First-principles data

Lu2CuO4 (I4/mmm) was studied in r²SCAN+U, where its nearest-neighbour Cu–O distance equals 1.90 angstrom and its nearest-neighbour Lu–O distance equals 2.20 angstrom.
cubic GeAs₄S₈ (#216) was studied in r²SCAN+rVV10, where its volumetric mass density equals 3.60 g/cc, its energy above the convex hull of competing phases equals 78 meV/atom and its cohesion energy equals 3.29 eV per atom.
tetragonal Sr₂InO₃F (#129) was studied in SevenNet-0 (machine-learned potential), where its frequency of the lowest Γ-point optical mode (negative values denote imaginary frequencies) equals -70.23 cm-1.
tetragonal NdRh₂P₂ (#129) was studied in DFT-r2SCAN, where its 5d-projected local density of states at the Fermi level per eV per neodymium atom equals 0.53, its 4d-projected local density of states at the Fermi level per eV per rhodium atom equals 0.53 and its 3p-projected local density of states at the Fermi level per eV per phosphorus atom equals 0.25.
Within r²SCAN+rVV10, the (101̄0) facet of trigonal Ag₂Mg₂CdTe₄ (#164) is found to have a surface energy γ of 0.48 J/m2.
monoclinic Y₂MnCrO₆ (#14) was studied in r²SCAN+U, where its formation energy per atom equals -3.13 eV per atom.
Within r²SCAN with HSE06 band edges, V_Sr in monoclinic Sr₄Cu₂O₇ (#14) (site 4e at 0.29 0.73 0.44, in equilibrium with the phases into which the crystal would decompose) (remark: further charges may be stable) is found to have a formation energy for EF in the middle of the band gap of 3.48 eV.
hexagonal Ta₆CoAl₂ (#189) was studied in DFT-r2SCAN, where its interband part of Im ε(ω) at a photon energy of 3 eV equals 18 and its interband part of Im ε(ω) at a photon energy of 5 eV equals 12.
The (102) facet of tetragonal MgGa₂SiN₄ (#121) (MgGa₂SiN₄-terminated, with MgGa₂SiN₄ beneath, from the bulk band edges) was studied in DFT-HSE06, where its surface electron affinity (EA) equals 2.39 eV.
Within r²SCAN+rVV10, rhombohedral AcCuO₂ (#166) is found to have a volumetric mass density of 6.84 g/cc, an energy above the convex hull of competing phases of 71 meV/atom and a cohesion energy of 5.88 eV per atom.
tetragonal Sc₅GeBi₄ (#87) was studied in r²SCAN+rVV10, where its electronic DOS at the Fermi energy equals 0.22 per eV per atom.
trigonal Cu₂AlGaO₄ (#164) (1 + 1 superlattice) was studied in DFT-r2SCAN, where its direction-averaged lattice contribution to the thermal conductivity at 300 K equals 38.59 W/mK, its lattice thermal conductivity perpendicular to the c axis at 300 K equals 32.66 W/mK and its average κL at 300 K (isotopically pure) equals 39.23 W/mK.
The (001) facet of monoclinic Ge₃SeS₂ (#11) (S-terminated, with Ge beneath, from the bulk band edges) was studied in r²SCAN+rVV10, where its E_vac − E_VBM equals 5.02 eV.
NaCu2LaSb2 (P-3m1) was studied in DFT-PBEsol, where its formation energy per atom equals -0.54 eV per atom.
Hᵢ in orthorhombic CdZnO₂ (#33) was studied in r²SCAN with HSE06 band edges, where its (1+/0) thermodynamic transition level above the valence band edge equals 1.58 eV and its (1+/0) thermodynamic transition level below the conduction band edge equals 0.02 eV.
Within DFT-r2SCAN, Mn5FeGe3 (P63/mcm) is found to have a volumetric mass density of 7.32 g/cc, an energy above the convex hull of competing phases of 69 meV/atom, a cohesion energy of 3.71 eV per atom and a N(EF) of 0.59 per eV per atom.
Within DFT-r2SCAN, spinel cobalt ferrite is found to have a max. atomic spin moment ms of 4.115 μ_B.
Within DFT-r2SCAN, trigonal Cd₂Zn₂S₃Te (#156) is found to have a frequency of the lowest Γ-point optical mode (negative values denote imaginary frequencies) of 28.30 cm-1.
Within DFT-PBEsol, ZnO (R3m) (+1.5% uniaxial strain along [0001]) is found to have a calculated energy gap of 0.65 eV. Experiment gives unstrained ZnO (hexagonal, P63mc) a band gap of 3.35 eV.
orthorhombic CsPdCl₃ (#72) was studied in r²SCAN+rVV10, where its √⟨u_a²⟩ of Cs at 298 K equals 0.182 angstrom, its rms vibrational amplitude of Cs in the b direction at 298 K equals 0.182 angstrom, its u_rms of Cs along c at 298 K equals 0.175 angstrom, its √⟨u_a²⟩ of Pd at 298 K equals 0.114 angstrom, its rms vibrational amplitude of Pd in the b direction at 298 K equals 0.131 angstrom and its u_rms of Pd along c at 298 K equals 0.232 angstrom.
Gaᵢ in chalcopyrite copper gallium sulfide (#122) was studied in DFT-HSE06, where its (1+/1-) thermodynamic transition level above the valence band edge equals 1.73 eV and its (1+/1-) thermodynamic transition level below the conduction band edge equals 0.41 eV.
Within r²SCAN+rVV10, monoclinic Y₆Bi₂As₃Te (#12) is found to have an electronic DOS at the Fermi energy of 0.20 per eV per atom.
MgNi2As (Cmcm) was studied in DFT-r2SCAN, where its free-carrier plasma frequency equals 4.30 eV, its root-mean-square Fermi velocity equals 4.63 ×10⁵ m/s, its ρλ equals 13.2 ×10⁻¹⁶ Ω m², its plasma frequency along the direction where it is lowest equals 3.56 eV, its Drude plasma energy (maximum over directions) equals 5.22 eV and its ρ × λ (best axis) equals 9.42 ×10⁻¹⁶ Ω m².
Within DFT-r2SCAN, hexagonal Sc₆PdSb₂ (#189) is found to have an interband part of Im ε(ω) at a photon energy of 3 eV of 11 and an interband part of Im ε(ω) at a photon energy of 5 eV of 7.6.